DFT (PBEsol) run on HfWSi (P3m1, no. 156) finished: min. optical phonon freq. at Γ (imag. as negative) = 110.3 cm⁻¹
SevenNet-l3i5 (machine-learned potential) run on MoNbAlC (P6̄m2, no. 187) finished: min. optical phonon freq. at Γ (imag. as negative) = 61.72 cm⁻¹